Calculated properties

formula & symmetry & functional & remark & result \\
\hline
MoHfC2 & P-3m1 & r²SCAN & - & unit cell volume 47.44 Å³; number of atoms in the cell 4 \\
CsScCdCl6 & P312, No. 149 & HSE06 & - & unit cell volume 306.8 Å³; number of atoms in the cell 9; volume per atom 34.09 Å³ \\
Sn2Zr3Se8 & C2/m & PBEsol & - & unit cell volume 700.7 Å³; number of atoms in the cell 26 \\
CaS2 & Immm & LDA & - & unit cell volume 131.0 Å³; number of formula units Z 2 \\
LiCrC & F-43m, No. 216 & PBE & - & unit cell volume 111.0 Å³; number of atoms in the cell 12; volume per atom 9.250 Å³ \\
Ti4MoN5 & R-3m, No. 166 & PBEsol & - & unit cell volume (hexagonal axes, 30 atoms) 282.1 Å³ \\
Zr2RhHg & P4/mmm, No. 123 & r²SCAN & doubtful: it relaxed to a cell whose proportions differ from the given one's by over 8% & unit cell volume 78.51 Å³; number of atoms in the cell 4 \\
Lu4InGaN6 & P2/m, No. 10 & PBEsol & - & unit cell volume 148.6 Å³; number of formula units Z 1; volume per atom 12.39 Å³ \\
SrTeO4 & Pbcn, No. 60 & r2SCAN+rVV10 & - & unit cell volume 365.5 Å³; number of atoms in the cell 24 \\
Cs3ZnF6 & P-1, No. 2 & HSE06 & - & unit cell volume 211.7 Å³; number of formula units Z 1 \\
Cs2BaZrS4 & P-3m1, No. 164 & PBE & - & unit cell volume (Z = 1) 252.2 Å³; volume per atom 31.52 Å³ \\
Mg2Y3Li & P4/mmm & HSE06 & - & unit cell volume (Z = 1) 164.3 Å³ \\
trigonal MnBi2Se4 & - & vdW-DF2 & - & unit cell volume (hexagonal axes) 622.3 Å³; number of atoms in the cell 21 \\
Cs2NbI6 & Fm-3m, No. 225 & PBEsol & - & unit cell volume (Z = 4) 1460 Å³ \\
SbOI & P4/nmm, No. 129 & LDA & - & unit cell volume (Z = 2) 131.8 Å³ \\
Pt7Ag & Fm-3m, No. 225 & PET-OMat-S (machine-learned potential) & - & unit cell volume (32 atoms) 503.7 Å³; volume per atom 15.74 Å³ \\
InScO3 & R3c, No. 161 & MACE-MPA-0 (machine-learned potential) & - & unit cell volume (hexagonal axes) 378.7 Å³; number of atoms in the cell 30 \\
RhPdAs & P4/nmm & LDA & - & unit cell volume (6 atoms) 89.55 Å³; volume per atom 14.92 Å³ \\
CuInP2Se6 & P-31c & HSE06+D3 & - & unit cell volume 442.4 Å³; number of atoms in the cell 20 \\
KMgSbBr2Cl4 & C2, No. 5 & r2SCAN+rVV10 & - & unit cell volume 540.8 Å³; number of atoms in the cell 18; volume per atom 30.04 Å³ \\
FeGa & Pm-3m, No. 221 & HSE06 & doubtful: the run may have ended in a false, metastable or unconverged electronic or spin state & unit cell volume 27.67 Å³; number of formula units Z 1 \\
MoRh3Al2 & P4/mmm & MACE-MPA-0 (machine-learned potential) & - & unit cell volume 83.37 Å³; number of formula units Z 1 \\
Sr2GdSb2As2 & Fdd2, No. 43 & PBE+U & - & unit cell volume 1693 Å³; number of formula units Z 8 \\
Co4Ni & Immm & PBEsol & - & unit cell volume (10 atoms) 103.6 Å³ \\